DFT results

purple plague (AuAl2) was studied in PBE+D3(BJ), where its unit cell volume (12 atoms) equals 214.9 Å³.

Within LDA, Pb2SbI (R-3m) is found to have a conventional cell volume (hexagonal axes) of 402.7 Å³ and a number of atoms in the cell of 12.

Heusler CeAg2In was studied in GGA-PBEsol, where its unit cell volume (16 atoms) equals 342.1 Å³.

InAl4Sb5 (Imm2) was studied in GGA-PBEsol, where its cell volume equals 606.0 Å³ and its number of atoms in the cell equals 20.